First-principles data

compound & space group & functional & result \\
\hline
GaInSr$_{2}$Se$_{5}$ & Cmc2$_{1}$ & r2SCAN+rVV10 & elastic constant (C11) 107 GPa; elastic constant (C12) 33.6 GPa; elastic constant (C13) 28.6 GPa; elastic constant (C22) 46.5 GPa; elastic constant (C23) 38.7 GPa; elastic constant (C33) 69.0 GPa \\
C$_{4}$H$_{8}$N$_{10}$O$_{2}$ & P-1 & r2SCAN+rVV10 & elastic constant (C44) 25.1 GPa; elastic constant (C55) 31.8 GPa; elastic constant (C66) 18.8 GPa; elastic constant (C14) -16.5 GPa; elastic constant (C15) -16.7 GPa; elastic constant (C16) 9.3 GPa \\
monoclinic CuNb2O6 & P21/c & r²SCAN & elastic constant (C44) 43.8 GPa; elastic constant (C55) 72.0 GPa; elastic constant (C66) 78.3 GPa; elastic constant (C15) 27.0 GPa; elastic constant (C25) 14.7 GPa; elastic constant (C35) 14.1 GPa \\
Li4MoO5 & P-1 & r²SCAN & elastic constant (C24) -28.4 GPa; elastic constant (C25) 13.9 GPa; elastic constant (C26) 19.6 GPa; elastic constant (C34) 11.1 GPa; elastic constant (C35) -15.9 GPa; elastic constant (C36) 14.8 GPa \\
Y6CrSi2S14 & P1 & r²SCAN & elastic constant (C45) 1.2 GPa; elastic constant (C46) 3.3 GPa; elastic constant (C56) -0.1 GPa \\
Cs2LiInBi2 & Ibam & r2SCAN+rVV10 & elastic constant (C11) 37.5 GPa; elastic constant (C12) 11.7 GPa; elastic constant (C13) 1.7 GPa; elastic constant (C22) 27.5 GPa; elastic constant (C23) 11.0 GPa; elastic constant (C33) 39.9 GPa \\
ScPSe$_{2}$S$_{2}$ & P-1 & r2SCAN+rVV10 & elastic constant (C24) -2.3 GPa; elastic constant (C25) 0.5 GPa; elastic constant (C26) -1.5 GPa; elastic constant (C34) 3.4 GPa; elastic constant (C35) 1.7 GPa; elastic constant (C36) 2.4 GPa \\
Nb$_{3}$PrO$_{9}$ & P2$_{1}$/c & r²SCAN & elastic constant (C11) 237 GPa; elastic constant (C12) 77.8 GPa; elastic constant (C13) 111 GPa; elastic constant (C22) 229 GPa; elastic constant (C23) 61.5 GPa; elastic constant (C33) 218 GPa \\
Pd$_{2}$Mg$_{2}$Si & C2/c & r²SCAN & elastic constant (C46) 16.2 GPa \\
Al$_{2}$Rh$_{4}$MgSc & P4/mmm & r²SCAN & elastic constant (C11) 301 GPa; elastic constant (C12) 117 GPa; elastic constant (C13) 109 GPa; elastic constant (C33) 310 GPa; elastic constant (C44) 89.5 GPa; elastic constant (C66) 103 GPa \\
Zr$_{6}$Si$_{2}$B & P-62m & r²SCAN & elastic constant (C11) 232 GPa; elastic constant (C12) 83.4 GPa; elastic constant (C13) 84.8 GPa; elastic constant (C33) 217 GPa; elastic constant (C44) 90.9 GPa \\
MgPt$_{3}$S$_{6}$O$_{24}$ & R3 & r²SCAN & elastic constant (C15) 1.6 GPa \\